Calculated properties

YPt₄ZnAl₂ [R3̄m] was studied in r²SCAN, where its width of hyperbolic range equals 0.00 eV and its mean interband ε2 from 800 to 2500 nm equals 39.

Mg₆ZnGa [Amm2] was studied in r²SCAN, where its width of hyperbolic range equals 0.00 eV and its mean interband ε2 from 800 to 2500 nm equals 85.

Sr₂La₄Sb₃N₂ [I4/mmm] was studied in r²SCAN+rVV10, where its width of hyperbolic range equals 0.35 eV and its mean interband ε2 from 800 to 2500 nm equals 2.8.

Within r²SCAN, In₃Ga₃Bi [R3̄] is found to have a width of hyperbolic range of 0.00 eV and a mean interband ε2 from 800 to 2500 nm of 91.

Within r²SCAN, Ga₃Al₄ [Immm] is found to have a width of hyperbolic range of 0.00 eV and a mean interband ε2 from 800 to 2500 nm of 60.

Within r²SCAN, FeCo2Ir [P4/mmm] is found to have a width of hyperbolic range of 0.00 eV and a mean interband ε2 from 800 to 2500 nm of 38.

Within r²SCAN, Y6Rh2In [Immm] is found to have a width of hyperbolic range of 0.00 eV and a mean interband ε2 from 800 to 2500 nm of 36.

MgRu₂Sn₂ [P4/mbm] was studied in r²SCAN, where its width of hyperbolic range equals 0.00 eV and its mean interband ε2 from 800 to 2500 nm equals 23.

Within r²SCAN, Mg₂Pt₄Si₃ [Cmce] is found to have a width of hyperbolic range of 0.00 eV and a mean interband ε2 from 800 to 2500 nm of 37.

Within r²SCAN+rVV10, PtAuInTe3 [Cmcm] is found to have a width of hyperbolic range of 0.00 eV and a mean interband ε2 from 800 to 2500 nm of 46.

Mg₃Pd₂Al₇ [R3̄m] was studied in r²SCAN, where its width of hyperbolic range equals 0.00 eV and its mean interband ε2 from 800 to 2500 nm equals 56.

Within r²SCAN, LaNi₂B [P6₂22] is found to have a width of hyperbolic range of 0.00 eV and a mean interband ε2 from 800 to 2500 nm of 38.